DFT results

According to r²SCAN+U, a disordered solid solution of GdTi0.5Sc0.5O3 in Pnma, No. 62 has a formation energy from the elements of -3.71 eV/atom.

At the HSE06 hybrid DFT level, KBiTi2O6 in Pmm2 shows a formation energy from the elements of -2.54 eV/atom.

According to DFT-LDA, Y4SiSeS2 in P2/m (remark: doubtful: it includes the strain energy of another functional's geometry) has a formation energy from the elements of -1.84 eV/atom.

According to r2SCAN meta-GGA, MgRh2Ga5 in Immm, No. 71 has a formation energy from the elements of -0.41 eV/atom.

At the DFT (PBE) level, MAX-phase Ti2GaN shows a formation energy from the elements of -1.21 eV/atom.

At the MACE-MPA-0+D3(BJ) (machine-learned potential) level, KLiCdO2 in C2/m, No. 12 shows a formation energy from the elements of -1.53 eV/atom.

At the BEEF-vdW level, Mn2FeGa in P4/mmm, No. 123 (remark: doubtful) shows a formation energy from the elements of -0.06 eV/atom.

At the r2SCAN meta-GGA level, NaMgRhF6 in P-31c shows a formation energy from the elements of -2.77 eV/atom.